Calculated properties

Formula; Space group; Functional; Electronic DOS at the Fermi energy [per eV per atom]
TlCuPuSe2S; P21/m, monoclinic; r²SCAN+rVV10; 0.34
ScPd3In2; P-3m1, trigonal; DFT-r2SCAN; 0.43
Mg6Cu7; R-3m, rhombohedral; DFT-r2SCAN; 0.36
Ag2SbTe3; Immm, orthorhombic; r²SCAN+rVV10; 0.51